Simulation summary

Crystal; Symmetry; Functional; Volume of the unit cell [Å³]; Number of formula units Z
Na2CoTe2; Ibam, orthorhombic; r²SCAN+rVV10; 545.2; 4